{"formula": "bilayer of Sr2CoO2Br2", "xc": "r2SCAN+rVV10", "remark": "this method failed a lab check: normal stiffness", "perpendicular interlayer spring constant per unit area (k_⊥) [GPa/nm]": 48.0}